Calculations on Au4MgCa2Sr (space group R-3m) with DFT-r2SCAN yield a conventional cell volume (hexagonal axes) of 566.9 Å³, a number of atoms in the cell of 24 and a volume per atom of 23.62 Å³.
With rev-vdW-DF2, we obtain for niobium diselenide (space group P63/mmc) a conventional cell volume of 258.3 Å³ and a number of formula units Z of 4.